Calculated properties

| Compound | Space group | Case | Theory | Remark | (-1/-2) defect level above the top of the valence band [eV] | (-1/-2) defect level below the bottom of the conduction band [eV] |
|---|---|---|---|---|---|---|
| wurtzite AlN | P63mc | Ti on Al's site next to Zn on Al's site | HSE | at or just beyond a band edge in HSE06 | 5.65 | -0.05 |